First-principles data

Compound	Symmetry	System	Functional	Remark	Result	experimental value
trigonal BiPdSbO$_{6}$	P$\bar{3}$1c, trigonal	hole carriers	HSE06 + spin-orbit coupling	-	highest power factor normalised by the relaxation time at 300 K with a Seebeck coefficient of magnitude no less than 100 microvolts per K 16 ×10¹⁰ W/(m K² s)	-
orthorhombic RbBi(SCN)$_{4}$	P2$_{1}$2$_{1}$2, orthorhombic	-	hybrid DFT (HSE06)	-	calculated direct band gap 3.66 eV; calculated E$_{gap}$ with SO coupling 2.79 eV; calculated spin-orbit-corrected direct band-gap energy 2.91 eV	-
tetragonal SnTe	P4$_{2}$/mmc, tetragonal	using the PtTe cell parameters	DFT-PBEsol	-	nearest-neighbor distance averaged over all atoms 2.593 angstrom; ⟨d⟩ from the Sn site to its 4 NNs 2.593 angstrom	-
orthorhombic YMgScSe$_{4}$	Imma, orthorhombic	-	r2SCAN+rVV10	-	yttrium electric field gradient (V$_{zz}$) 0.92 ×10²¹ V/m²; η of the EFG at Y 0.51; magnesium electric field gradient (V$_{zz}$) 0.167 ×10²¹ V/m²; η of the EFG at Mg 0.59; Mg quadrupolar coupling magnitude 0.804 MHz; highest NQR transition frequency for Mg 0.228 MHz	-
hexagonal AlHf$_{4}$N$_{2}$S	P$\bar{6}$m2, hexagonal	-	DFT (r2SCAN)	-	shortest Hf–N distance 2.24 angstrom; shortest Hf–S distance 2.61 angstrom; shortest Al–Hf distance 2.94 angstrom	-
Zr3PtS6Se2	C2/m	-	r2SCAN+rVV10	-	mass density 5.074 g/cc; nearest-neighbor distance averaged over all atoms 2.520 angstrom; lattice parameter a 24.05 angstrom; unit-cell edge length b 3.673 angstrom; lattice parameter c 6.263 angstrom; conventional unit-cell parameter β 104.4 °	-
rhombohedral SrCaSeS	R3m, rhombohedral	600 K	r2SCAN+rVV10	-	size of cubic forces relative to harmonic forces in per cent for classical thermal motion 25; four-phonon scattering as a percentage of all scattering of heat-carrying phonons 14; Wigner coherence term as a percentage of total κ$_{L}$ 3	-
tetragonal Pd$_{8}$Au	I4/mmm, tetragonal	-	DFT (r2SCAN)	-	orbital-resolved DOS at E$_{F}$ for Pd 4d (eV⁻¹ per Pd atom) 1.56; orbital-resolved DOS at E$_{F}$ for Au 5d (eV⁻¹ per Au atom) 0.56	-
orthorhombic YSc$_{2}$Sb	Cmcm, orthorhombic	-	r2SCAN+rVV10	-	compression modulus 67 GPa	-
monoclinic ordered Ga$_{0.4}$Sc$_{0.6}$N	C2/m, monoclinic	-	DFT-PBEsol	-	volume 11 Å3/atom	-
tetragonal YPt$_{6}$Sb	P4/mmm, tetragonal	-	DFT (r2SCAN)	-	ħω_p (intraband, unscreened) 2.72 eV; lowest plasmon excitation energy 13.26 eV; solar absorptance at zero transmittance 44 %; T$_{vis}$ of a 10 nm film 16 %; energy width ΔE of the hyperbolic window 0.00 eV; average imaginary part of the interband relative permittivity (800–2500 nm) 32	-
orthorhombic BeSiN2	Pna21	-	DFT (r2SCAN)	-	mass density 3.24 g/cc; decomposition energy (negative if stable) -143 meV/atom; atomisation energy per atom 5.91 eV per atom	density 3.24 g/cm³ (298 K, X-ray)
SrInAsO	P63mc	-	r2SCAN + spin-orbit coupling	-	σ$_{aa}$/τ at zero doping and T = 900 K 0.0016 ×10¹⁸ per Ω m s; ratio of c-axis electrical conductivity to relaxation time at 900 K without doping 0.00045 ×10¹⁸ per Ω m s	-
rhombohedral Y$_{4}$MgAgAl$_{2}$	R$\bar{3}$m, rhombohedral	-	DFT (r2SCAN)	-	magnesium electric field gradient (V$_{zz}$) -0.31 ×10²¹ V/m²; η of the EFG at Mg 0.00; Mg quadrupolar coupling magnitude 1.49 MHz; highest NQR transition frequency for Mg 0.447 MHz; silver electric field gradient (V$_{zz}$) 1.83 ×10²¹ V/m²; η of the EFG at Ag 0.00	-
Sn(PF6)F	P1	O on F's site, site 1a at 0.03 0.95 0.43	hybrid DFT (HSE06)	-	(+1/0) charge transition level above the VBM 1.31 eV; (+1/0) charge transition level below the CBM 4.93 eV; (0/-1) charge transition level above the VBM 1.46 eV; (0/-1) charge transition level below the CBM 4.79 eV	-
K2 O4 Rb1 Ru1	I-4, no. 82	-	DFT (r2SCAN)	-	net magnetization 0.0 μ_B/atom	-
cubic BaIrP	P2$_{1}$3, cubic	-	PBEsol + spin-orbit coupling	-	superconducting gap Δ 0.021 meV; superconducting London penetration depth 110 nm; coherence length in the superconducting state 2400 nm; renormalized Sommerfeld coefficient γ$_{0}$(1 + λ$_{ep}$) 3.5 mJ/(K² mol of formula units); spin-summed Fermi-level DOS 0.36 per eV per atom; ħω_p 2.1 eV	-
orthorhombic LaInS$_{2}$	Pmma, orthorhombic	-	DFT-PBEsol	-	volume 24 Å3/atom	-
ZrP2O6H2	P-3m1	+0.8% biaxial strain in the (0001) plane	r2SCANh	-	calculated energy band gap 5.8 eV	-
beta-Si3N4	P63/m	Si on N's site, site 2c at 1/3 2/3 0.25	hybrid DFT (HSE06)	further charges may be stable	(+3/+1) charge transition level above the VBM 0.26 eV; (+3/+1) charge transition level below the CBM 5.50 eV; (+1/0) charge transition level above the VBM 3.69 eV; (+1/0) charge transition level below the CBM 2.08 eV; (0/-1) charge transition level above the VBM 4.17 eV; (0/-1) charge transition level below the CBM 1.60 eV	-
tetragonal Li$_{8}$N$_{2}$Se	I4$_{1}$md, tetragonal	point defect $\mathrm{Se_{N}}$, defect formation energy minimized over growth conditions	r2SCAN with HSE06 band edges	-	charge-state +1 formation energy (E$_{F}$ at the VB maximum) -0.28 eV; charge-state 0 formation energy (E$_{F}$ at the VB maximum) 2.71 eV	-
Au(111)–ZnO(10$\bar{1}$0) interface	-	-	r2SCAN+rVV10	-	metal–substrate distance 2.33 angstrom	-
tetragonal W$_{2}$Ru$_{3}$Al	P4/mmm, tetragonal	using the Ti$_{2}$Ru$_{3}$Al cell parameters	HSE12s+SOC	-	electronic DOS in a window of about ±0.2 eV centered on the Fermi energy 0.756 states/eV per atom	-
cubic Er$_{6}$Cu$_{16}$Al$_{7}$	Fm$\bar{3}$m, cubic	-	DFT (r2SCAN)	-	number of interstitial electrons per formula unit 0.18	-